r²SCAN gives rhombohedral B4C (R-3m) a hole Fröhlich coupling constant of 0.13 and a Frohlich parameter (electron) of 0.15.
r²SCAN gives InAlSb2 (I-42d) a hole Fröhlich coupling constant of 0.15 and a Frohlich parameter (electron) of 0.064.
r²SCAN gives alpha-GeSe a hole Fröhlich coupling constant of 0.67 and a Frohlich parameter (electron) of 0.40.
r²SCAN gives chalcopyrite ZnGeP2 (I-42d) a hole Fröhlich coupling constant of 0.13 and a Frohlich parameter (electron) of 0.14.